Ag1 B2 Cu1 F8 (P-3m1), hole carriers
functional: r2SCAN + SOC
remark: The undoped crystal's own electrons and holes change the coefficient by 10 μV/K or more up to 10¹⁹ per cm³ at 600 K and up to 10²⁰ at 900 K, and the second set's often at heavier doping and lower temperature too. Those values, of which some even have their sign reversed, hang on the gap, and on giving electrons and holes the same relaxation time. r2SCAN usually makes a gap too narrow. HSE06 gives these bands a gap of 3.28 eV; The holes are so heavy that they may hop rather than move in bands, which the calculation assumes
maximum PF/τ at room temperature: 0.14 ×10¹⁰ W/(m K² s)
maximum PF/τ at 600 K: 0.078 ×10¹⁰ W/(m K² s)
maximum PF/τ at 900 K: 0.063 ×10¹⁰ W/(m K² s)

As1 Pd1 Y1 (Pnma), hole carriers
functional: HSE06 + SOC
maximum PF/τ at room temperature: 6.3 ×10¹⁰ W/(m K² s)
maximum PF/τ at 600 K: 6.2 ×10¹⁰ W/(m K² s)
maximum PF/τ at 900 K: 7.3 ×10¹⁰ W/(m K² s)

H6 K2 N3 Na1 (P4_2/m), negative charge carriers (e⁻)
functional: r2SCAN + SOC
maximum PF/τ at room temperature: 2.8 ×10¹⁰ W/(m K² s)
maximum PF/τ at 600 K: 8.2 ×10¹⁰ W/(m K² s)
maximum PF/τ at 900 K: 15 ×10¹⁰ W/(m K² s)

double perovskite La2MgGeO6, hole carriers
functional: HSE06 + SOC
maximum PF/τ at room temperature: 51 ×10¹⁰ W/(m K² s)
maximum PF/τ at 600 K: 67 ×10¹⁰ W/(m K² s)
maximum PF/τ at 900 K: 71 ×10¹⁰ W/(m K² s)

Hf1 S5 Sc2 (Cmcm), hole carriers
functional: r2SCAN + SOC
maximum PF/τ at room temperature: 6.0 ×10¹⁰ W/(m K² s)
maximum PF/τ at 600 K: 16 ×10¹⁰ W/(m K² s)
maximum PF/τ at 900 K: 27 ×10¹⁰ W/(m K² s)

inverse spinel dizinc stannate (Imma), negative charge carriers (e⁻)
functional: r2SCAN + SOC
maximum PF/τ at room temperature: 2.0 ×10¹⁰ W/(m K² s)
maximum PF/τ at 600 K: 5.6 ×10¹⁰ W/(m K² s)
maximum PF/τ at 900 K: 10 ×10¹⁰ W/(m K² s)

Cs2NaGaF6 (R-3m), electrons
functional: r2SCAN + SOC
maximum PF/τ at room temperature: 2.9 ×10¹⁰ W/(m K² s)
maximum PF/τ at 600 K: 8.0 ×10¹⁰ W/(m K² s)
maximum PF/τ at 900 K: 14 ×10¹⁰ W/(m K² s)

Sn(SCN)F (Pnma), holes
functional: HSE06 + SOC
maximum PF/τ at room temperature: 12 ×10¹⁰ W/(m K² s)
maximum PF/τ at 600 K: 29 ×10¹⁰ W/(m K² s)
maximum PF/τ at 900 K: 39 ×10¹⁰ W/(m K² s)

TaS3 (tantalum trisulphide) (P2_1/m), hole carriers
functional: r2SCAN + SOC
remark: The undoped crystal's own electrons and holes change the coefficient by 10 μV/K or more up to 10¹⁹ per cm³ at 300 K, up to 10²⁰ at 600 K and up to 10²⁰ at 900 K, and the second set's often at heavier doping and lower temperature too. Those values, of which some even have their sign reversed, hang on the gap, and on giving electrons and holes the same relaxation time. r2SCAN usually makes a gap too narrow. HSE06 gives these bands a gap of 0.49 eV
maximum PF/τ at room temperature: 16 ×10¹⁰ W/(m K² s)
maximum PF/τ at 600 K: 26 ×10¹⁰ W/(m K² s)
maximum PF/τ at 900 K: 26 ×10¹⁰ W/(m K² s)

Al2 Mg1 Si2 (P-3m1), negative charge carriers (e⁻)
functional: r2SCAN + SOC
remark: The undoped crystal's own electrons and holes change the coefficient by 10 μV/K or more up to 10²⁰ per cm³ at 300 K, up to 10²¹ at 600 K and up to 10²¹ at 900 K, and the second set's often at heavier doping and lower temperature too. Those values hang on the overlap, and on giving electrons and holes the same relaxation time. r2SCAN can close a real gap. HSE06 gives these bands no gap
maximum PF/τ at room temperature: 8.0 ×10¹⁰ W/(m K² s)
maximum PF/τ at 600 K: 33 ×10¹⁰ W/(m K² s)
maximum PF/τ at 900 K: 62 ×10¹⁰ W/(m K² s)

Cu2B2SeS3 (C2), holes
functional: HSE06 + SOC
maximum PF/τ at room temperature with a Seebeck coefficient of at least 100 μV/K in magnitude: 6.7 ×10¹⁰ W/(m K² s)

As1 Ca1 Sb1 Sr1 Zn1 (Cmc2_1), hole carriers
functional: HSE06 + SOC
maximum PF/τ at room temperature: 3.1 ×10¹⁰ W/(m K² s)
maximum PF/τ at 600 K: 10 ×10¹⁰ W/(m K² s)
maximum PF/τ at 900 K: 19 ×10¹⁰ W/(m K² s)

Bi2 Hf3 Pt4 Sb2 (I-42m), negative charge carriers (e⁻)
functional: HSE06 + SOC
maximum PF/τ at room temperature: 4.6 ×10¹⁰ W/(m K² s)
maximum PF/τ at 600 K: 16 ×10¹⁰ W/(m K² s)
maximum PF/τ at 900 K: 30 ×10¹⁰ W/(m K² s)

SnSe2 (Fd-3m), electrons
functional: r2SCAN + SOC
remark: The undoped crystal's own electrons and holes change the coefficient by 10 μV/K or more up to 10¹⁸ per cm³ at 600 K and up to 10¹⁹ at 900 K, and the second set's often at heavier doping and lower temperature too. Those values hang on the gap, and on giving electrons and holes the same relaxation time. r2SCAN usually makes a gap too narrow. HSE06 gives these bands a gap of 0.92 eV
maximum PF/τ at room temperature: 8.2 ×10¹⁰ W/(m K² s)
maximum PF/τ at 600 K: 22 ×10¹⁰ W/(m K² s)
maximum PF/τ at 900 K: 39 ×10¹⁰ W/(m K² s)

SmF3 (Pnma), holes
functional: r2SCAN + SOC
remark: The holes are so heavy that they may hop rather than move in bands, which the calculation assumes
maximum PF/τ at room temperature: 15 ×10¹⁰ W/(m K² s)
maximum PF/τ at 600 K: 15 ×10¹⁰ W/(m K² s)
maximum PF/τ at 900 K: 15 ×10¹⁰ W/(m K² s)

Dy2O2(SO4) (dysprosium oxysulfate) (C2/c), hole carriers
functional: HSE06
maximum PF/τ at room temperature: 41 ×10¹⁰ W/(m K² s)
maximum PF/τ at 600 K: 56 ×10¹⁰ W/(m K² s)
maximum PF/τ at 900 K: 55 ×10¹⁰ W/(m K² s)

As2 Se1 Te2 (R-3m), negative charge carriers (e⁻)
functional: r2SCAN + SOC
remark: The undoped crystal's own electrons and holes change the coefficient by 10 μV/K or more up to 10¹⁸ per cm³ at 600 K and up to 10¹⁹ at 900 K, and the second set's often at heavier doping and lower temperature too. Those values hang on the gap, and on giving electrons and holes the same relaxation time. r2SCAN usually makes a gap too narrow. HSE06 gives these bands a gap of 0.61 eV
maximum PF/τ at room temperature with a Seebeck coefficient of at least 100 μV/K in magnitude: 7.6 ×10¹⁰ W/(m K² s)

Bi1 O1 S1 (I4/mmm), hole carriers
functional: HSE06 + SOC
maximum PF/τ at room temperature: 53 ×10¹⁰ W/(m K² s)
maximum PF/τ at 600 K: 91 ×10¹⁰ W/(m K² s)
maximum PF/τ at 900 K: 120 ×10¹⁰ W/(m K² s)

Ag1 Cu1 Se4 Sn1 Zn1 (I-4), negative charge carriers (e⁻)
functional: r2SCAN + SOC
remark: The undoped crystal's own electrons and holes change the coefficient by 10 μV/K or more up to 10¹⁸ per cm³ at 600 K and up to 10¹⁹ at 900 K, and the second set's often at heavier doping and lower temperature too. Those values hang on the gap, and on giving electrons and holes the same relaxation time. r2SCAN usually makes a gap too narrow. HSE06 gives these bands a gap of 0.75 eV
maximum PF/τ at room temperature with a Seebeck coefficient of at least 100 μV/K in magnitude: 0.66 ×10¹⁰ W/(m K² s)
maximum PF/τ at 600 K with a Seebeck coefficient of at least 100 μV/K in magnitude: 8.5 ×10¹⁰ W/(m K² s)

Ca2Nb2O7 (calcium pyroniobate) (Fd-3m), negative charge carriers (e⁻)
functional: r2SCAN + SOC
maximum PF/τ at room temperature with a Seebeck coefficient of at least 100 μV/K in magnitude: 6.2 ×10¹⁰ W/(m K² s)

Cu3 P1 S2 Se2 (Pmn2_1), hole carriers
functional: HSE06 + SOC
maximum PF/τ at room temperature: 8.2 ×10¹⁰ W/(m K² s)
maximum PF/τ at 600 K: 26 ×10¹⁰ W/(m K² s)
maximum PF/τ at 900 K: 45 ×10¹⁰ W/(m K² s)

O8 Rh1 Sr4 Ta1 (Cmmm), hole carriers
functional: HSE06 + SOC
maximum PF/τ at room temperature: 13 ×10¹⁰ W/(m K² s)
maximum PF/τ at 600 K: 17 ×10¹⁰ W/(m K² s)
maximum PF/τ at 900 K: 18 ×10¹⁰ W/(m K² s)

orthorhombic diantimony triselenide, hole carriers
functional: r2SCAN + SOC
remark: The undoped crystal's own electrons and holes change the coefficient by 10 μV/K or more up to 10¹⁸ per cm³ at 900 K, and the second set's often at heavier doping and lower temperature too. Those values hang on the gap, and on giving electrons and holes the same relaxation time. r2SCAN usually makes a gap too narrow. HSE06 gives these bands a gap of 1.31 eV
maximum PF/τ at room temperature: 10 ×10¹⁰ W/(m K² s)
maximum PF/τ at 600 K: 18 ×10¹⁰ W/(m K² s)
maximum PF/τ at 900 K: 30 ×10¹⁰ W/(m K² s)

L21 Ru2NbAl, hole carriers
functional: HSE06 + SOC
maximum PF/τ at room temperature with a Seebeck coefficient of at least 100 μV/K in magnitude: 9.0 ×10¹⁰ W/(m K² s)
maximum PF/τ at 600 K with a Seebeck coefficient of at least 100 μV/K in magnitude: 41 ×10¹⁰ W/(m K² s)